SnSi3O8 (Cmmm) was studied in rigid-ion Morse (force field), where its unit cell volume equals 220.6 Å³, its number of formula units Z equals 2 and its volume per atom equals 9.191 Å³. Within rVV10, GaAlBN3 (P-3m1) is found to have a volume of the unit cell of 167.0 Å³ and a number of atoms in the cell of 12. Within r²SCAN0, orthorhombic Th2Se5 (Pbcn, #60) is found to have a conventional cell volume of 686.3 Å³ and a number of formula units Z of 4. CsRbCu2H4 (F-43m) was studied in r2SCAN, where its conventional cell volume equals 493.7 Å³ and its number of formula units Z equals 4. Within r²SCAN+rVV10, calcio-olivine (C2S) is found to have a conventional cell volume of 380.0 Å³, a number of atoms in the cell of 28 and a volume per atom of 13.57 Å³. Within PBEsol, trigonal Al3PSb2 (P3m1, #156) is found to have a unit-cell volume of 312.6 Å³ and a number of formula units Z of 2. Within PBE, hexagonal Hf3GeB5 (P-6m2, #187) is found to have a unit cell volume of 207.5 Å³ and a number of atoms in the cell of 18. Within Stillinger-Weber (force field), hexagonal cadmium(II) sulfide (P63mc, #186) is found to have a conventional cell volume (32 atoms) of 794.6 Å³ and a volume per atom of 24.83 Å³.